Computed values

With PBEsol+DMFT, we obtain for W₈Ru₆CoNi (space group Cmmm, No. 65) an electronic heat capacity coefficient of 33.49 mJ/(mol K²).
With PBEsol+DMFT, we obtain for Fe₅Al₂C₃ (space group R3̄m, No. 166) an electronic heat capacity coefficient of 76.21 mJ/(mol K²).
Calculations on Ti₂Pt₂S₃Se₅ (space group Pm, No. 6) with PBEsol+DMFT yield an electronic heat capacity coefficient of 2.94 mJ/(mol K²).
With r²SCAN, we obtain for MgBe2As2 (space group P-3m1) a S at 298.15 K of 120.00 J/(mol K).
Calculations on TiNi2Pd (space group P4/mmm) with r²SCAN yield an energy above the convex hull of 55 meV per atom, a cohesive energy of the solid of 5.00 eV atom⁻¹, an electronic density of states at the Fermi level N(EF) of 0.23 per eV per atom, a bare electronic specific heat coefficient γ of 2.20 mJ/(mol K²) and a ρ of 8.98 g cm⁻³.
Calculations on ordered Ga₀.₅Al₀.₅Sb (space group P2/m, No. 10) with PET-OMAD-S (machine-learned potential) yield a lowest zone-center optical phonon frequency (negative if imaginary) of 37.69 1/cm, a mean linear expansion coefficient α at 300 K of 4.247 ppm/°C, a Gruneisen gamma at 300 K of 0.450, a heat capacity at constant pressure (300 K) of 46.86 J/(mol K) and a S at 298.15 K of 73.48 J/(mol K).
With r²SCAN+rVV10, we obtain for amorphous La92Hf8 oxynitride with 8% N (remark: a learned potential made the glass) a vibrational entropy at 300 K of 3.26 k_B per atom and an energy of zero-point motion of 47.8 meV per atom.
Calculations on InSiO₃ (space group P3̄1m, No. 162) with r²SCAN, harmonic yield an upper-to-lower edge frequency ratio of the lowest phonon band gap (r2SCAN, 1 if no gap) of 1.02, a phonon zero-point energy computed with the r2SCAN functional of 85.9 meV per atom and a lattice vibrational entropy (r2SCAN, T = 298 K) of 75.5 J/(mol K).
Calculations on GdNi₂As₂ (space group I4/mmm, No. 139) with r²SCAN yield an energy above the convex hull of 44 meV per atom, a cohesive energy of the solid of 4.64 eV atom⁻¹, an electronic density of states at the Fermi level N(EF) of 0.34 per eV per atom, a bare electronic specific heat coefficient γ of 4.05 mJ/(mol K²) and a ρ of 8.77 g cm⁻³.
With r²SCAN, harmonic, at constant volume, we obtain for Cr3Mo3N5 (space group Cm) a r2SCAN harmonic phonon heat capacity at 298 K of 207 J/(mol K).
With PBEsol+DMFT, we obtain for NbAuGa (space group P6̄m2, No. 187) an electronic heat capacity coefficient of 5.142 mJ/(mol K²).
Calculations on La₃NiGa (space group C2/m, No. 12) with r²SCAN yield an energy above the convex hull of 28 meV per atom, a cohesive energy of the solid of 4.24 eV atom⁻¹, an electronic density of states at the Fermi level N(EF) of 0.89 per eV per atom, a bare electronic specific heat coefficient γ of 10.55 mJ/(mol K²) and a ρ of 6.90 g cm⁻³.
Calculations on Ta4CoP (space group P4/mcc) with r²SCAN yield a S_vib at 50 K of 16.2 J/(mol K), a S_vib at 100 K of 61.2 J/(mol K), a S_vib at 200 K of 138.0 J/(mol K), a S_vib at 298 K of 191.4 J/(mol K), a S_vib at 600 K of 292.2 J/(mol K) and a S_vib at 1000 K of 367.8 J/(mol K).
With PBEsol+DMFT, we obtain for PtRh (space group R3̄m, No. 166) an electronic heat capacity coefficient of 9.436 mJ/(mol K²).
Calculations on FeCo₂B (space group Pnma, No. 62) (-0.5% biaxial strain in the (100) plane) with PBEsol+DMFT yield an electronic heat capacity coefficient of 47.88 mJ/(mol K²).
With r²SCAN+U, we obtain for Mg₂FeIrO₆ (space group R3, No. 146) an energy above the convex hull of 64 meV per atom, an electronic density of states at the Fermi level N(EF) of 0.08 per eV per atom, a bare electronic specific heat coefficient γ of 1.9 mJ/(mol K²), a ρ of 6.32 g cm⁻³ and a heat of formation with spin-orbit effects included of -1.951 eV atom⁻¹.
With GGA-PBEsol, we obtain for Ga3P2As (space group Pmn21) a lowest zone-center optical phonon frequency (negative if imaginary) of 64.40 1/cm, a mean linear expansion coefficient α at 300 K of 5.069 ppm/°C, a Gruneisen gamma at 300 K of 0.681, a heat capacity at constant pressure (300 K) of 134.28 J/(mol K) and a S at 298.15 K of 172.98 J/(mol K).
Calculations on melt-quenched amorphous Zr₀.₈₇Sc₀.₁₃OxNy (N/(N+O) = 0.49) with r²SCAN+rVV10 (remark: a learned potential made the glass) yield a vibrational entropy at 300 K of 2.27 k_B per atom and an energy of zero-point motion of 68.4 meV per atom.
With r²SCAN, we obtain for La5Nb2O12 (space group C2/m) a S_vib at 50 K of 30 J/(mol K), a S_vib at 100 K of 112 J/(mol K), a S_vib at 200 K of 287 J/(mol K), a S_vib at 298 K of 429 J/(mol K), a S_vib at 600 K of 728 J/(mol K) and a S_vib at 1000 K of 961 J/(mol K).
With r²SCAN, we obtain for the AuSn₂-based alloy with site fractions of 3/8 Cu on the Au sublattice and 8/16 Al on the Sn sublattice (remark: it fails the test of stability) a ΔV/V on formation from the elements of 5.32 %, a formation enthalpy ΔHf of -0.0911 eV/atom and a decomposition energy (compound minus competing phases) of 0.1875 eV/atom.
With r²SCAN, we obtain for Sc₃NiC₄ (space group Immm, No. 71) an energy above the convex hull of 0.0 meV per atom, a cohesive energy of the solid of 6.44 eV atom⁻¹, an electronic density of states at the Fermi level N(EF) of 0.21 per eV per atom, a bare electronic specific heat coefficient γ of 4.00 mJ/(mol K²) and a ρ of 4.52 g cm⁻³. When Sc3NiC4 (Immm) is measured, the Sommerfeld coefficient is 7.704 mJ/(mol K²) (specific heat).
With r²SCAN, harmonic, we obtain for Ba₂HfZrO₆ (space group Fm3̄m, No. 225) an upper-to-lower edge frequency ratio of the lowest phonon band gap (r2SCAN, 1 if no gap) of 1.13, a phonon zero-point energy computed with the r2SCAN functional of 52.1 meV per atom and a lattice vibrational entropy (r2SCAN, T = 298 K) of 256 J/(mol K).
With r²SCAN+rVV10, we obtain for GaTh₄Se₃ (space group Pm3̄m, No. 221) an energy above the convex hull of 0.0 meV per atom, a cohesive energy of the solid of 6.05 eV atom⁻¹, an electronic density of states at the Fermi level N(EF) of 0.77 per eV per atom, a bare electronic specific heat coefficient γ of 14.40 mJ/(mol K²), a ρ of 9.65 g cm⁻³ and a heat of formation with spin-orbit effects included of -1.480 eV atom⁻¹.
With r²SCAN+rVV10, we obtain for melt-quenched amorphous Al₀.₅₇Si₀.₃₆Y₀.₀₇O₁.₆₈ (remark: a learned potential made the glass) a vibrational entropy at 300 K of 1.71 k_B per atom and an energy of zero-point motion of 94.4 meV per atom.